DFT results

Compound & Space group & Functional & Result \\
\hline
Ca2TaWO6 & P21/c & r2SCAN meta-GGA & cell volume V 242.8 Å³; number of atoms in the cell 20; volume per atom 12.14 Å³ \\
Hg2SeTe & P-4m2 & GGA-PBEsol & unit cell volume 127.0 Å³; number of formula units Z 1; volume per atom 31.76 Å³ \\
In2GaAlP4 & P-4m2 & GGA-PBEsol & unit-cell volume 181.5 Å³; number of formula units Z 1 \\
In2Ga3AsBi4 & R3m & r2SCAN meta-GGA & unit cell volume (hexagonal axes, 30 atoms) 981.8 Å³ \\
HfZrO4 & P-1 & r2SCAN meta-GGA & cell volume V (12 atoms) 139.7 Å³; volume per atom 11.64 Å³ \\
Pb5S3SeTe & R3m & SevenNet-l3i5 (machine-learned potential) & volume of the conventional unit cell (hexagonal axes, 30 atoms) 877.2 Å³ \\
TlCuZrS3 & Cmcm & HSE06 hybrid DFT & cell volume V 525.6 Å³; number of atoms in the cell 24; volume per atom 21.90 Å³ \\
Sc6Sn2O & P-3m1 & GGA-PBEsol & cell volume V 172.9 Å³; number of atoms in the cell 9 \\
Cu2ZnSnSe2S2 & C2 & r2SCAN meta-GGA & cell volume 342.2 Å³; number of atoms in the cell 16 \\
Cs2NaSmCl6 & Fm-3m & r2SCAN-L & unit cell volume (40 atoms) 1241 Å³; volume per atom 31.03 Å³ \\
CdZrNi2 & P4/mmm & r2SCAN meta-GGA & cell volume V 62.78 Å³; number of formula units Z 1 \\
HfTiNbCu & P4mm & HSE06 hybrid DFT & volume of the conventional unit cell (4 atoms) 69.37 Å³; volume per atom 17.34 Å³ \\